| crystal | space group | theory | remark | result |
|---|---|---|---|---|
| Ag2HgSnTe4 | #82 | r2SCAN+rVV10 | - | volume of the conventional unit cell (Z = 2) 533.6 Å³ |
| AsGa5Sb4 | #44 | PBE | - | volume of the unit cell 574.0 Å³; number of formula units Z 2; volume per atom 28.70 Å³ |
| silver antimony disulfide (AgSbS2) | #43 | r2SCAN+rVV10 | - | unit cell volume 690.9 Å³; number of formula units Z 8 |
| AlB2Co5Zr2 | #127 | r²SCAN | - | unit cell volume (20 atoms) 229.8 Å³; volume per atom 11.49 Å³ |
| CNb2S | #44 | PBE | - | unit-cell volume 108.4 Å³; number of formula units Z 2; volume per atom 13.55 Å³ |
| Ti3Ge7TcSiF32 | Cm | r2SCAN+rVV10 | - | unit cell volume 1241 Å³; number of formula units Z 2 |
| Al2Fe3 | #43 | r²SCAN | - | unit cell volume 506.4 Å³; number of formula units Z 8; volume per atom 12.66 Å³ |
| O5TaV | #62 | r2SCAN+rVV10 | - | unit cell volume 457.5 Å³; number of formula units Z 4 |
| InPdSn4 | #123 | r²SCAN | - | cell volume V 158.0 Å³; number of formula units Z 1; volume per atom 26.34 Å³ |
| AgAu4Ba2Cd2Zn | #21 | PBEsol | - | conventional cell volume 474.8 Å³; number of formula units Z 2 |
| Pt6TiZn | #123 | r²SCAN | - | unit cell volume 119.4 Å³; number of formula units Z 1 |
| S2Se2VZr | #6 | PBE+D3(BJ) | - | cell volume V (6 atoms) 120.8 Å³ |
| CRu3Zr | #221 | optB86b-vdW | - | unit cell volume (5 atoms) 67.53 Å³ |
| YCo2SiC | Cmcm | r²SCAN | - | volume of the conventional unit cell 257.0 Å³; number of formula units Z 4; volume per atom 12.85 Å³ |
| Pt3Ni2Cu | P4/mmm | LDA | doubtful | unit cell volume 76.19 Å³; number of atoms in the cell 6 |
| HgMgS5Zn3 | #160 | PET-OMAD-S (machine-learned potential) | - | unit cell volume (hexagonal axes) 630.0 Å³; number of formula units Z 3 |
| Cr2O11Te4 | #4 | r²SCAN | - | unit cell volume (34 atoms) 512.7 Å³ |
| Cd2SnSiP4 | I-4 | PBEsol | - | volume of the conventional unit cell 366.6 Å³; number of formula units Z 2 |
| CsRb4Ca2As3 | I4/mmm | AM05 | - | conventional cell volume (Z = 2) 733.6 Å³ |
| Ir3MnSi2 | #11 | r²SCAN | - | unit cell volume (Z = 2) 165.1 Å³ |
| Cu3HLi2 | #164 | optB86b-vdW | - | unit cell volume 62.64 Å³; number of atoms in the cell 6; volume per atom 10.44 Å³ |
| Cu8GdGe2Ni | #141 | PBE+U | - | unit cell volume (Z = 4) 672.0 Å³; volume per atom 14.00 Å³ |
| O6SrTi3 | #155 | PBEsol | - | cell volume (hexagonal axes, 30 atoms) 334.1 Å³ |
| tetragonal CsAuI3 perovskite | I4/mmm | HSE06+D3 | - | cell volume 788.4 Å³; number of atoms in the cell 20 |